| crystal | space group | theory | bulk modulus [GPa] |
|---|---|---|---|
| Gd$_{2}$CuTiO$_{6}$ | P2$_{1}$/m, monoclinic | DFT-r2SCAN | 172 |
| SrPd2SiP | I4mm | PET-OMAD-S (machine-learned potential) | 109 |